DFT results

monoclinic GePN<sub>3</sub> in Cc, No. 9
functional: AFQMC on cohesion (with the RPA's size correction)
E<sub>coh</sub> (AFQMC): 4.668 eV per atom
fraction of the cohesive energy due to electron correlation: 51 %